Computed values

When the point defect Se_N in amorphous Si3N4 (site average) is calculated with HSE06 (remark: this method failed its lab check in oxides; a learned potential made the glass; only 2 of 6 sites gave a value), the defect U_eff, charge state +1 is 2.16 eV.